First-principles data

crystal & space group & method & result \\
\hline
Sc2Ag2C & R-3m & r2SCAN & volume of the unit cell (hexagonal axes) 259.3 Å³; number of formula units Z 3; volume per atom 17.29 Å³ \\
GeTiO4 & P312, No. 149 & PBEsol & volume of the unit cell (12 atoms) 256.7 Å³ \\